DFT results

Formula & Symmetry & Case & Functional & Remark & Surface electron affinity (semilocal DFT) [eV] & Surface semilocal IP [eV] \\
\hline
CuGaO2 & Pna21 & (100) surface & r²SCAN+rVV10 & - & 4.59 & 5.03 \\
SnSrK2Se4(110) & #121 & - & r²SCAN+rVV10 & about 2.3 eV more on a face of like energy & 1.61 & 3.96 \\